Q: What does r²SCAN+rVV10 give for HoRh (110) [Pm3̄m] on top of TlBiTe₂ (101̄4) [R3̄m] (remark: this method failed a lab check: work of separation)?
A: The separation work is 1.76 J/m2.

Task: estimate the r²SCAN shifted to the HSE06 gap result for rhombohedral ZrSb(PO₄)₃ (No. 161).
Answer: E_onset (direct absorption, α = 1/μm) 5.09 eV, calculated E_onset − E_g 0.69 eV, E_onset (direct absorption, α = 10/μm) 6.76 eV, α_dir(589 nm) 0.00 per μm and ideal solar conversion efficiency of a 0.5 micron thick PV cell without phonon-assisted absorption 0.0 %

Task: estimate the r²SCAN+rVV10 result for PdF₄ (010) [Fdd2] on top of BiOCl (001) [P4/nmm].
Answer: separation work 0.297 J/m2, closest atomic contact across the interface 2.70 angstrom and interface dipole 2.27 eV

Q: What does r²SCAN with HSE06 band edges give for a H interstitial defect in cubic In₇GeIrO₈ (No. 216) (Δμ at the growth limit of lowest defect ΔH_f)?
A: The E_form (E_F at midgap) is -0.07 eV.

Task: estimate the r²SCAN with HSE06 band edges result for As on O's site in cubic Y2O3 (Ia-3) (in the growth that favours it most) (remark: further charges may be stable).
Answer: E_form (E_F at midgap) 3.27 eV

Q: What does DFT-r2SCAN give for orthorhombic VWRhAu (No. 47)?
A: The wavenumber of the lowest-lying optical phonon at the Brillouin zone centre (negative if imaginary) is 73.57 cm-1.

Task: estimate the DFT-r2SCAN result for orthorhombic Ti₄GaN₂ (No. 63).
Answer: room-temperature resistivity 36 μΩ·cm

Task: estimate the r²SCAN with spin–orbit coupling result for orthorhombic iron orthotantalate (FeTaO₄) (No. 65).
Answer: anisotropy constant K 0.31 MJ/m³ and magnetic anisotropy energy (MAE) 0.13 meV per magnetic atom

Task: estimate the RPA+ on r²SCAN's orbitals result for Ar migration by the interstitial mechanism in ZnTe (zinc-blende, charge 0) (remark: this method missed its lab check).
Answer: E_mig for diffusion in three dimensions 0.97 eV

Task: estimate the DFT-r2SCAN result for the (010) surface of Sr6Zn2N (P21/c) (ending in Sr over Sr and Zn).
Answer: vacuum work function 2.5 eV

Q: What does DFT-r2SCAN give for hexagonal CaNi₂Pt₃ (No. 191)?
A: The N(E_F) with SOC is 0.57 per eV per atom and the cohesive energy E_c including the spin-orbit interaction is 4.94 eV/atom.

Q: What does DFT-r2SCAN give for monoclinic Sr₂PtTeO₆ (No. 12)?
A: The enthalpy of formation is -2.0 eV/atom.